Simulation summary

Compound; Space group; Method; Remark; Result
cubic Cs3SF; Pm-3m; SevenNet-0+D3(BJ) (machine-learned potential); -; "volume of the conventional unit cell (5 atoms) 175.5 Å³; volume per atom 35.11 Å³"
tetragonal Th2OCl; P4/nmm; r2SCAN+rVV10; -; volume of the conventional unit cell (8 atoms) 195.7 Å³
AlB2-type YB2; P6/mmm; CHGNet 0.3.0 (machine-learned potential); -; "volume of the conventional unit cell 36.50 Å³; number of atoms in the cell 3; volume per atom 12.17 Å³"
Pb3SnO; Pm-3m; LAK; -; volume of the conventional unit cell (Z = 1) 139.6 Å³
GdPdIn; P-62m; SevenNet-l3i5 (machine-learned potential); -; volume of the conventional unit cell (Z = 3) 203.5 Å³
wurtzite GaP; -; GFN1-xTB (tight binding); -; "volume of the conventional unit cell 90.16 Å³; number of atoms in the cell 4; volume per atom 22.54 Å³"
C15 Al2La; -; PET-MAD-S 1.6 (machine-learned potential); -; volume of the conventional unit cell (Z = 8) 542.7 Å³
cubic Hg3ScC; Pm-3m; PBE; -; "volume of the conventional unit cell 105.2 Å³; number of atoms in the cell 5"
cubic Ru3Si; Fm-3m; HSE06; -; "volume of the conventional unit cell 216.6 Å³; number of atoms in the cell 16; volume per atom 13.53 Å³"
hexagonal CdLiC12; P6/mmm; PBE; doubtful; volume of the conventional unit cell (Z = 1) 196.1 Å³
SrZn2F6; P-31m; LDA+U; -; "volume of the conventional unit cell 120.7 Å³; number of atoms in the cell 9"
tetragonal Ni4YAs2; P4_2/mnm; r2SCAN; -; "volume of the conventional unit cell 193.9 Å³; number of atoms in the cell 14"